First-principles data

## LiNbO2 (P63/mmc), (0001) surface
r2SCAN results
remark: may be polar
specific surface energy: 2.28 J/m²

## orthorhombic CrMoAs$_2$ (Pmc2$_1$), (110)-oriented surface, 14.5-Å-thick slab
SCAN+rVV10 results
remark: doubtful: it includes the strain energy of another functional's geometry
specific surface energy: 1.01 J/m²

## mullite-type Bi$_2$Fe$_4$O$_9$, (110)-oriented surface
r2SCAN+U results
specific surface energy: 1.00 J/m²

## tetragonal ordered Hf$_{0.5}$Zr$_{0.5}$TiAs (I4mm), (001)-oriented surface
r2SCAN results
specific surface energy: 1.98 J/m²

## tetragonal Cs$_2$PdH$_4$ (P4$_2$/mnm), (100)-oriented surface, outermost layer H, subsurface Cs$_2$PdH$_2$
r2SCAN+rVV10 results
specific surface energy: 0.25 J/m²

## orthorhombic Hf$_2$TiN (Immm), (105)-oriented surface
r2SCAN results
specific surface energy: 2.14 J/m²

## tetragonal ordered MgSn$_{0.5}$Si$_{0.5}$N$_2$ (I-42m), (110)-oriented surface
r2SCAN results
remark: may be polar
specific surface energy: 2.30 J/m²

## monoclinic Sr$_4$SnN$_4$ (C2/c), (100)-oriented surface
r2SCAN results
specific surface energy: 0.72 J/m²

## tetragonal HfTaNb (I4mm), (100)-oriented surface, 6.7-Å-thick slab
r2SCAN results
specific surface energy: 2.26 J/m²

## macedonite (PbTiO$_3$), (001)-oriented surface, alternate slab termination
r2SCAN results
remark: may be polar
specific surface energy: 2.24 J/m²

## defect chalcopyrite HgIn$_2$Se$_4$, (102)-oriented surface
r2SCAN+rVV10 results
specific surface energy: 0.56 J/m²

## orthorhombic Hf$_2$CrN$_3$ (Immm), (001)-oriented surface, 4.6-Å-thick slab
HSEsol results
remark: doubtful: it includes the strain energy of another functional's geometry
specific surface energy: 3.40 J/m²

## BaGaAlTe4 (P4/nbm), (100) surface, 12.6 Å film
HSE06 results
specific surface energy: 0.18 J/m²

## tetragonal SrRuSn$_4$ (I4/mcm), (105)-oriented surface
r2SCAN results
specific surface energy: 0.74 J/m²

## MgZn2-type ZrRu$_2$, (20-23)-oriented surface
r2SCAN results
specific surface energy: 2.63 J/m²

## orthorhombic KBaHgS$_2$F (Pmmn), (103)-oriented surface
r2SCAN+rVV10 results
specific surface energy: 0.30 J/m²

## rhombohedral ZnScGaO$_4$ (R3m), (11-20)-oriented surface
r2SCAN+rVV10 results
specific surface energy: 1.46 J/m²

## D03-ordered Fe$_3$Co, (100)-oriented surface
r2SCAN results
specific surface energy: 2.74 J/m²

## tetragonal Zr$_2$Cu (I4/mmm), (110)-oriented surface, 6.8-Å-thick slab
PBEsol results
specific surface energy: 1.92 J/m²

## B2S3 (C2), (31-1) surface
r2SCAN results
remark: may be polar
specific surface energy: 0.20 J/m²

## CuNbO3 (P21/c), (001) surface, ending in half a plane of Cu2O2 over 2 O, Nb, Nb, 2 O and Cu2O2
r2SCAN results
specific surface energy: 0.72 J/m²

## rhombohedral Bi$_2$Se$_3$ (R-3m), (0001)-oriented surface
r2SCAN+rVV10 results
specific surface energy: 0.15 J/m²

## Ag3Sn (Fm-3m), (111) surface, ending in half a plane of Ag over Ag and Sn
r2SCAN results
specific surface energy: 0.75 J/m²

## monoclinic Cu$_2$(OH)$_3$Cl (P2$_1$/m), (20-1)-oriented surface, outermost layer 2 O, subsurface H
r2SCAN+rVV10 results
specific surface energy: 0.48 J/m²

## rhombohedral Ba$_2$AuCu (R3m), (11-20)-oriented surface, 9.1-Å-thick slab
HSE06 results
remark: doubtful: it includes the strain energy of another functional's geometry
specific surface energy: 0.47 J/m²

## monoclinic Sr$_7$PdGa$_{16}$Te$_{16}$Se$_{16}$ (P2), (10-1)-oriented surface
r2SCAN results
specific surface energy: 0.25 J/m²

## triclinic Cd$_{15}$Zn$_{16}$AlPTe$_{31}$ (P1), (10-1)-oriented surface
r2SCAN results
specific surface energy: 0.30 J/m²

## hexagonal Mn$_3$Co$_3$GeSiP (P-6), (20-21)-oriented surface
r2SCAN results
specific surface energy: 1.74 J/m²

## VOF (P41212), (001) surface, 12.1 Å film
HSE06 results
specific surface energy: 1.46 J/m²

## monoclinic Nb$_8$Mn$_{12}$Be$_3$Al (P2/m), (11-1)-oriented surface
r2SCAN results
specific surface energy: 2.43 J/m²

## Na$_3$Ga$_3$Te$_2$O$_{12}$ garnet, (100)-oriented surface
r2SCAN results
remark: may be polar
specific surface energy: 1.58 J/m²

## monoclinic Ag$_7$In$_3$ (C2/m), (100)-oriented surface, 14.6-Å-thick slab
HISS results
remark: doubtful: it includes the strain energy of another functional's geometry
specific surface energy: 0.84 J/m²